Calculated properties

| Crystal | Symmetry | Theory | Remark | Result |
|---|---|---|---|---|
| ErRuSi | Pnma, No. 62 | DFT-PBE | - | cell volume V 212.0 Å³; number of atoms in the cell 12; volume per atom 17.67 Å³ |
| caesium tetrafluoroborate | I41/amd, No. 141 | DFT (r2SCAN) | - | volume of the conventional unit cell (Z = 4) 408.7 Å³ |
| Ga2AlN3 | I-4m2, No. 119 | DFT (r2SCAN) | - | unit cell volume (Z = 2) 132.6 Å³ |
| Pd2Ge | P63/mmc, No. 194 | DFT-PBE | - | unit cell volume 91.95 Å³; number of atoms in the cell 6 |
| AlBAs2 | P-6m2 | PBE+D4 | - | unit cell volume (4 atoms) 85.31 Å³ |
| AuInO3 | C2/c, No. 15 | DFT-PBE | - | unit cell volume (Z = 4) 285.5 Å³ |
| yttrium oxyorthogermanate | C2/c, No. 15 | DFT (r2SCAN) | - | unit cell volume 906.9 Å³; number of formula units Z 8; volume per atom 14.17 Å³ |
| Hf2TiN2 | C2/m, No. 12 | DFT (r2SCAN) | - | unit cell volume 129.8 Å³; number of atoms in the cell 10; volume per atom 12.98 Å³ |
| WMoS4 | P-6m2, No. 187 | GFN1-xTB (tight binding) | doubtful: it relaxed to a cell whose proportions differ from the given one's by over 8% | unit cell volume 103.8 Å³; number of atoms in the cell 6 |
| TaTi5Co2 | P-4m2, No. 115 | DFT (r2SCAN) | - | cell volume (8 atoms) 118.9 Å³ |
| TiTaMo6 | P4/mmm, No. 123 | DFT (r2SCAN) | - | cell volume 127.2 Å³; number of formula units Z 1 |
| In3Ga5P7Sb | Pm, No. 6 | PET-OMat-S (machine-learned potential) | - | unit cell volume 382.8 Å³; number of atoms in the cell 16; volume per atom 23.92 Å³ |
| WVS4 | P-6m2, No. 187 | DFT (LDA) | doubtful | cell volume V (Z = 1) 99.23 Å³; volume per atom 16.54 Å³ |
| boron nitride | P-6m2, No. 187 | hybrid DFT (HSE06) | - | conventional cell volume (Z = 1) 24.18 Å³ |
| HgAl2S4 | I-4 | MACE-MPA-0 (machine-learned potential) | - | unit-cell volume (14 atoms) 327.9 Å³ |
| CsCl-type IrAl | - | DFT-PBE | - | volume of the unit cell 27.44 Å³; number of atoms in the cell 2 |
| B1 strontium sulphide | - | PET-OMat-S+D3(BJ) (machine-learned potential) | - | volume of the unit cell 215.0 Å³; number of formula units Z 4 |
| Sn3Ge | P2/c | DFT (r2SCAN) | - | unit-cell volume 792.0 Å³; number of formula units Z 6; volume per atom 33.00 Å³ |
| Y2UFe6Ru3B6 | R-3m, No. 166 | DFT (r2SCAN) | - | unit cell volume (hexagonal axes, Z = 3) 639.4 Å³; volume per atom 11.84 Å³ |
| MgTl2SiSe4 | I-42m, No. 121 | SCAN | - | conventional cell volume (Z = 2) 427.8 Å³; volume per atom 26.74 Å³ |
| CoPd5Si3 | I-4m2, No. 119 | DFT-PBEsol | - | unit cell volume (18 atoms) 260.5 Å³ |
| RbSr(CO3)F | P-6m2 | DFT (r2SCAN) | - | unit cell volume 116.2 Å³; number of atoms in the cell 7; volume per atom 16.60 Å³ |
| Hg4SeTe3 | R-3m, No. 166 | DFT (r2SCAN) | - | unit cell volume (hexagonal axes) 649.5 Å³; number of formula units Z 3 |
| TiCl4 | P21/c | vdW-DF3-opt2 | - | unit cell volume 568.6 Å³; number of formula units Z 4 |
| V5Ru2Pt3 | P21/m | DFT (r2SCAN) | - | unit-cell volume (40 atoms) 556.0 Å³ |
| In3Ga4Sb3As4 | R3m, No. 160 | DFT-PBEsol | - | unit cell volume (hexagonal axes) 1159 Å³; number of formula units Z 3 |
| GaAlSb2 | R3m, No. 160 | DFT-PBEsol | - | unit cell volume (hexagonal axes, 12 atoms) 347.6 Å³ |
| TbB2C2 | P4/mbm, No. 127 | DFT-PBE | - | volume of the unit cell (Z = 2) 103.3 Å³; volume per atom 10.33 Å³ |
| LaNiPtSn2 | P4/nmm, No. 129 | PET-OMat-S (machine-learned potential) | - | unit cell volume (10 atoms) 217.0 Å³; volume per atom 21.70 Å³ |
| PbMgCrCl6 | Cc, No. 9 | r2SCAN+U+rVV10 | - | unit cell volume (Z = 4) 897.1 Å³ |
| Cu2ScAlO4 | P2/m | DFT-PBEsol | - | unit-cell volume 90.04 Å³; number of atoms in the cell 8 |
| Cu2Mo2O7 | P-1 | DFT (r2SCAN) | - | unit cell volume 268.7 Å³; number of atoms in the cell 22; volume per atom 12.21 Å³ |